Calculated properties

DFT (r2SCAN) predicts that BaMgAg2 in R-3m, No. 166 has a reflectance dip wavelength of 400 nm and a reflectance R(λ_dip) of 43 %.